Formula; Symmetry; Case; Method; Computed Eg (direct) [eV]
La2TaNbO8; #5; under biaxial strain of +0.8% in the (100) plane; GW (G₀W₀@HSE06); 6.199